According to PBEsol, triclinic NiS2O7 (No. 2) has a unit-cell volume (Z = 2) of 257.8 Å³. According to PBEsol, cubic Hf3TiO8 (No. 215) has a unit-cell volume of 127.4 Å³ and a number of formula units Z of 1. At the r2SCAN level, tetragonal Ge3SnTe4 (No. 123) shows a unit-cell volume of 224.7 Å³ and a number of formula units Z of 1. According to r2SCAN, orthorhombic W3Ni2Ir3 (No. 38) has a unit-cell volume (16 atoms) of 221.9 Å³.